Simulation summary

Ca4Cu2Al3 (C2/m) was studied in r2SCAN, where its E above hull equals 53 meV atom⁻¹, its cohesive energy E_c equals 3.20 eV atom⁻¹, its electronic DOS g(E_F) equals 0.48 per eV per atom, its bare Sommerfeld coefficient equals 10.17 mJ/(mol K²) and its density equals 2.83 g cm⁻³.

Na2S·5H2O (Cmcm) was studied in r2SCAN+rVV10, where its C_v(50 K) equals 45 J/(mol K), its C_v(100 K) equals 117 J/(mol K), its C_v(200 K) equals 198 J/(mol K), its C_v(298 K) equals 245 J/(mol K), its C_v(600 K) equals 313 J/(mol K) and its C_v(1000 K) equals 356 J/(mol K).

Within PBEsol+DMFT, TaNbMo2 (Pmmm) (-1% biaxial strain in the (010) plane) is found to have an electronic specific heat coefficient of 6.088 mJ/(mol K²).

Within r2SCAN, palladium (Pd) is found to have a C_v(50 K) of 8.5 J/(mol K), a C_v(100 K) of 17.8 J/(mol K), a C_v(200 K) of 22.8 J/(mol K), a C_v(298 K) of 23.9 J/(mol K), a C_v(600 K) of 24.7 J/(mol K) and a C_v(1000 K) of 24.9 J/(mol K). In the lab, it shows a heat capacity of 6.1 cal/(mol K) (293 K, constant pressure).

amorphous Ti60Ta20Zr20 alloy was studied in r2SCAN (remark: a learned potential made the glass; some cells are partly ordered), where its vibrational entropy at 300 K equals 4.31 k_B per atom and its zero point energy E_ZP equals 29.1 meV atom⁻¹.

Within r2SCAN, Ca2Cu2In (Cmmm) is found to have an E above hull of 45 meV atom⁻¹, a cohesive energy E_c of 3.14 eV atom⁻¹, an electronic DOS g(E_F) of 0.56 per eV per atom, a bare Sommerfeld coefficient of 6.55 mJ/(mol K²) and a density of 4.75 g cm⁻³.

TiNbMoAl (P4mm) (+5.4% shear strain between [001] and [110]) was studied in PBEsol+DMFT, where its electronic specific heat coefficient equals 4.708 mJ/(mol K²).

CrVMoO7 (P-1) was studied in r2SCAN+U, where its vibrational contribution to the entropy at 50 K equals 15 J/(mol K), its vibrational contribution to the entropy at 100 K equals 50 J/(mol K), its vibrational contribution to the entropy at 200 K equals 126 J/(mol K), its vibrational contribution to the entropy at 298 K equals 190 J/(mol K), its vibrational contribution to the entropy at 600 K equals 332 J/(mol K) and its vibrational contribution to the entropy at 1000 K equals 451 J/(mol K).

Within r2SCAN, CePt2Sn2 (P4/nmm) is found to have a cohesive energy E_c of 5.28 eV atom⁻¹, an electronic DOS g(E_F) of 0.58 per eV per atom, a bare Sommerfeld coefficient of 6.80 mJ/(mol K²), a density of 11.33 g cm⁻³ and a formation enthalpy with spin-orbit coupling of -0.886 eV atom⁻¹. As measured, CePt2Sn2 (phase not stated) has a Sommerfeld coefficient of 3500 mJ/(mol K²) (approximate, heavy-electron system).

Within r2SCAN, Sc8CP3Te4 (R-3m) is found to have an E above hull of 42 meV atom⁻¹, a cohesive energy E_c of 5.12 eV atom⁻¹, an electronic DOS g(E_F) of 0.41 per eV per atom, a bare Sommerfeld coefficient of 15.4 mJ/(mol K²), a density of 4.81 g cm⁻³ and a formation enthalpy with spin-orbit coupling of -1.422 eV atom⁻¹.

Sr3PdPt6B2 (R-3m) was studied in r2SCAN, where its E above hull equals 0.0 meV atom⁻¹, its cohesive energy E_c equals 5.49 eV atom⁻¹, its electronic DOS g(E_F) equals 0.17 per eV per atom, its bare Sommerfeld coefficient equals 4.8 mJ/(mol K²), its density equals 12.37 g cm⁻³ and its formation enthalpy with spin-orbit coupling equals -0.802 eV atom⁻¹.

Within PBEsol+DMFT, TaNb3As4 (C2) is found to have an electronic specific heat coefficient of 0.824 mJ/(mol K²).

HfSiC2 (P63mc) was studied in r2SCAN, where its entropy (298.15 K) equals 66.80 J/(mol K).

The (110) surface of MgNiN (P4/mmm) (6.6 Å film) was studied in PBEsol+DMFT, where its electronic specific heat coefficient equals 8.310 mJ/(mol K²).

Within a learned potential, harmonic, at constant volume, on a structure that the potential relaxed and DFT didn't, KH2S3 (P1) is found to have a harmonic vibrational heat capacity at T = 298 K using a machine-learning force field (MLFF) of 113.4 J/(mol K).

Within PBEsol+DMFT, CaRhZn2 (R3m) is found to have an electronic specific heat coefficient of 4.600 mJ/(mol K²).